Computed values

| formula | space group | method | result |
|---|---|---|---|
| Cu$_{28}$La$_{3}$O$_{48}$Tm | Fm$\bar{3}$ | r2SCAN+U | unit cell volume (320 atoms) 3088 Å³ |
| Ta<sub>2</sub>Ru | P-3m1 | r2SCAN meta-GGA | unit cell volume 97.92 Å³; number of atoms in the cell 6 |